Computed values

SrInIrO6 in P-31c; r²SCAN; C11 183 GPa; C12 109 GPa; C13 57.5 GPa; C33 79.8 GPa; C44 39.5 GPa; C15 13.9 GPa
Ba6As3O in Cmc21, No. 36; r2SCAN+rVV10; C11 45.7 GPa; C12 16.8 GPa; C13 18.4 GPa; C22 46.2 GPa; C23 18.0 GPa; C33 55.4 GPa
Li4MoO5 in P-1, No. 2; r²SCAN; C11 220 GPa; C12 27.0 GPa; C13 41.5 GPa; C22 186 GPa; C23 38.1 GPa; C33 197 GPa
CsICl6 in C2/c, No. 15; r2SCAN+rVV10; C11 27.0 GPa; C12 7.5 GPa; C13 8.8 GPa; C22 22.2 GPa; C23 8.5 GPa; C33 27.1 GPa
rhombohedral caesium germanium chloride in R3m, No. 160; r2SCAN+rVV10; C11 26.6 GPa; C12 6.9 GPa; C13 11.9 GPa; C33 21.3 GPa; C44 14.0 GPa; C14 5.4 GPa
Na2In in C2221, No. 20; r²SCAN; C11 23.8 GPa; C12 13.9 GPa; C13 7.0 GPa; C22 27.3 GPa; C23 13.8 GPa; C33 31.3 GPa
Ba2PtSi3 in Pmm2, No. 25; r²SCAN; C44 32.3 GPa; C55 43.7 GPa; C66 37.7 GPa
BaMgAuZn2 in Imm2, No. 44; r²SCAN; C11 60.5 GPa; C12 42.0 GPa; C13 39.8 GPa; C22 58.5 GPa; C23 43.1 GPa; C33 60.7 GPa
ordered W0.5Mo0.5Se2 in P-6m2, No. 187; r2SCAN+rVV10 and r2SCAN; C11 195 GPa; C12 44.3 GPa; C13 11.2 GPa; C33 48.1 GPa; C44 15.9 GPa
Sc3InB4 in Pmmm, No. 47; r²SCAN; C11 376 GPa; C12 54.2 GPa; C13 68.1 GPa; C22 253 GPa; C23 99.5 GPa; C33 160 GPa
Li8CoO6 in P63cm, No. 185; r2SCAN+U; C11 146 GPa; C12 50.8 GPa; C13 45.2 GPa; C33 144 GPa; C44 57.3 GPa
La4B2CI5 in C2/m, No. 12; r2SCAN+rVV10; C11 30.2 GPa; C12 11.7 GPa; C13 25.1 GPa; C22 94.2 GPa; C23 15.3 GPa; C33 40.6 GPa
ZnInCrSe4 in Imma, No. 74; r²SCAN; C44 40.5 GPa; C55 40.4 GPa; C66 20.9 GPa
LaPdAu2 in Cmcm, No. 63; r²SCAN; C11 139 GPa; C12 83.9 GPa; C13 103 GPa; C22 147 GPa; C23 86.9 GPa; C33 138 GPa
Ga2Te5 in Cc; r2SCAN+rVV10; C11 68.8 GPa; C12 16.2 GPa; C13 10.2 GPa; C22 32.4 GPa; C23 8.5 GPa; C33 28.4 GPa
Co4Rh in I4/m, No. 87; r²SCAN; C16 53.2 GPa